Simulation summary

Ir2EuSi2 (space group I4/mmm, #139) | HSE | net magnetic moment μ: 1.40 μB/atom
Pb2K2TeS2 (space group C2/m, #12) | r²SCAN+rVV10 shifted to the HSE06 gap | calculated absorption edge offset above Eg: 0.45 eV | direct optical absorption onset E_onset at 10 μm⁻¹: 2.14 eV | theoretical maximum power conversion efficiency of a 0.5 μm thick solar cell from direct absorption: 19.3 %
Au3CuBa4 (space group Pmm2, #25) | r²SCAN | DOS at the Fermi level (SOC included): 0.74 per eV per atom
TiW2O8 (space group C2/m) | HSE | calculated energy gap: 3.77 eV
Li2Rb2GeS4 (space group C2/c, #15) | r²SCAN+rVV10 | density-of-states mass of conduction electrons: 0.64 m₀ | NC (300 K): 1.3e+19 cm^-3 | energy separation between the two lowest conduction bands: 0.40 eV | hole mass: 3.1 m₀ | m*_DOS,h: 3.9 m₀ | VB effective density of states at room temperature: 2e+20 cm^-3
Ca6S5 (space group C2/m, #12) | r²SCAN | length of lattice vector a: 6.955 Å | b lattice parameter: 12.05 Å | length of lattice vector c: 6.956 Å | mass per unit volume: 2.423 g/cm³ | average nearest-neighbor distance: 2.840 Å | β angle of the conventional unit cell: 109.5 degrees
MgSiO3 post-perovskite (space group Cmcm), -1% biaxial strain in the (001) plane | GGA-PBEsol | reflectance (589 nm): 9.062 % | n(589 nm): 1.861 | extinction coefficient κ (λ = 589 nm): 0.000 | n(193 nm): 2.104 | extinction coefficient κ (λ = 193 nm): 0.135; vs measured: unstrained MgSiO3 (clinoenstatite): refractive index = 1.654 (at 589 nm, single listed index)
AlSc3O (space group Pm-3m, #221) | r²SCAN | ε2^inter(0.5 eV): 0.10 | ε2^inter(0.75 eV): 7.3 | ε2^inter(1 eV): 13 | ε2^inter(1.25 eV): 13 | ε2^inter(1.5 eV): 15 | ε2^inter(2 eV): 26
SrO2 (strontium dioxide) (space group Pnma, #62) | HSE06+BSE | Eb (lowest direct exciton): 2.725 eV
YSeO3F (space group P21/m, #11), N substituting for O, site 2e at 0.08 0.25 0.48 | r²SCAN with HSE06 band edges | number of unpaired electrons per defect of charge +1: 0.00 | number of unpaired electrons per defect of charge 0: 1 | number of unpaired electrons per defect of charge -1: 0.00
Pu2MgK3O9 (space group P-3m1, #164) | r²SCAN | formation energy relative to the convex hull: 53 meV per atom | atomization energy per atom: 4.89 eV per atom | mass per unit volume: 6.05 g/cm³ | formation energy E_f calculated with spin–orbit coupling (SOC): -2.541 eV per atom
NiBiLi4O6 (space group C2, #5) | r²SCAN+U | mean Ni spin moment together with the spin it induces in its surroundings: 1 μB